Computed values

Task: estimate the r2SCAN meta-GGA result for Sc5GeSe5 (C2/m).
Answer: bulk modulus B 73 GPa

Q: What does r²SCAN+rVV10 give for C2H12N2O16S3U2 (P1)?
A: The calculated VBM–CBM gap is 2.50 eV.